DFT results

Q: What does r2SCAN give for NiAuB (Pmmn)?
A: The magnetic moment is 0.00 μB per atom.

Task: estimate the r2SCAN result for Ca4ScTa3N8 (R-3m).
Answer: ε_2^inter(0.5 eV) 2.3, ε_2^inter(0.75 eV) 7.3, ε_2^inter(1 eV) 2.2, ε_2^inter(1.25 eV) 1.3, ε_2^inter(1.5 eV) 0.65 and ε_2^inter(2 eV) 0.43